Computed values

r2SCAN gives Na5Li3Cl8 (R-3m) a d_NN(Li–Cl) of 2.64 Å and a d_NN(Na–Cl) of 2.72 Å. HSE06 + spin-orbit coupling gives holes in IrAsP (P21/c) a thermoelectric power (TEP) at 900 K with doping of 1e+18 per cubic centimetre of 641 μV K⁻¹, a thermoelectric power (TEP) at 900 K with doping of 1e+19 per cubic centimetre of 445 μV K⁻¹, a thermoelectric power (TEP) at 900 K with doping of 1e+20 per cubic centimetre of 258 μV K⁻¹ and a thermoelectric power (TEP) at 900 K with doping of 1e+21 per cubic centimetre of 124 μV K⁻¹. PBEsol predicts that NbNi4 (I4/m) has a minimum optical phonon frequency ω_min at the Γ point (imaginary modes negative) of 184.5 1/cm. HSE06 gives W on In's site next to interstitial H in InGaZnO4 (P2/m) (an ordered alloy) (remark: W_In–H_i(+4) may not be converged; W_In(+3) may not be converged) a complex binding energy for E_F at the VBM (positive if bound) of -0.66 eV and a complex binding energy for E_F at midgap (positive if bound) of -0.66 eV.